{"formula": "scandium lead bismuth oxide ScPb2BiO6", "sg": "P21/c", "xc": "r2SCAN+rVV10", "unit-cell volume [Å³]": 278.3, "number of atoms in the cell": 20}
{"formula": "LaVF7", "sg": "P21/c", "xc": "r2SCAN+U+rVV10", "cell volume V (36 atoms) [Å³]": 493.6}
{"formula": "Mg4Bi2O", "sg": "I4/mmm", "xc": "r2SCAN+rVV10", "volume of the unit cell (14 atoms) [Å³]": 281.1}
{"formula": "BaAl2Sn2 intermetallic", "sg": "I4/mmm", "xc": "r2SCAN meta-GGA", "unit-cell volume (Z = 2) [Å³]": 285.9, "volume per atom [Å³]": 28.59}